Calculated properties

crystal; symmetry; case; method; remark; result
In5YCa4; P4/mmm, no. 123; (1 1 0) face, 10.7 Å slab; SevenNet-l3i5 (machine-learned potential); -; γ_surf 0.5 J m-2
Mg3InGaO6; R3m; at 600 K; r2SCAN; -; "frequency at 50% cumulative lattice thermal conductivity 91 cm^-1; frequency at 90% cumulative lattice thermal conductivity 287 cm^-1"
Bi4SeS5; C2/m; -; r²SCAN+rVV10; -; elastic modulus c46 -7.9 GPa
MnZn2O3; Cc, no. 9; -; r2SCAN; -; "magnetic transition temperature (MFA) 325 K; Weiss temperature θ_W -300 K; magnon bandwidth 35 meV; spin-wave velocity along the fastest direction 14 km s⁻¹; minimum spin-wave velocity 1.3 km s⁻¹"
non-crystalline 29.5Ga2O3·48.5SnO2·22In2O3; -; -; r²SCAN+rVV10; "a learned potential made the glass; this method failed its lab check; its conductivities tend to be low"; "Allen-Feldman thermal conductivity at 100 K 0.439 W m⁻¹ K⁻¹; Allen-Feldman thermal conductivity at 150 K 0.585 W m⁻¹ K⁻¹; Allen-Feldman thermal conductivity at 200 K 0.686 W m⁻¹ K⁻¹; Allen-Feldman thermal conductivity at 250 K 0.757 W m⁻¹ K⁻¹; Allen-Feldman thermal conductivity at 400 K 0.868 W m⁻¹ K⁻¹; Allen-Feldman thermal conductivity at 500 K 0.902 W m⁻¹ K⁻¹"
SnMgCaO4; Imma, no. 74; -; HSE06; -; theoretical E_g 4.2 eV
Cr3B4; Immm, no. 71; element: B, temperature: 1200, vacancies: 2; PET-OMat, by classical dynamics; perhaps an upper limit; log₁₀ of the boron self-diffusion coefficient (or its upper limit) from molecular dynamics with a universal machine-learning potential at 1200 K with 2% of B sites vacant -8.83 cm²/s
YMgCu; C2/m; -; r2SCAN; -; bulk modulus K 59 GPa
NiGaAlO4; Imma; at 600 K; r²SCAN+U; -; "cutoff frequency for 50% of the phonon heat transport in 100 nm grains 122 cm^-1; cutoff frequency for 90% of the phonon heat transport in 100 nm grains 336 cm^-1"
HfK2O3; P6_3/mcm, no. 193; -; G0W0 with spin-orbit coupling; -; theoretical E_g 6.5 eV
OsTi3; Immm, no. 71; -; PBEsol; -; cell volume per atom 15 A^3/atom
Rh5Hf; Cmmm, no. 65; at a pressure of 8 GPa; r2SCAN; -; N(E) within ~0.2 eV of E_F 1.021 states/eV per atom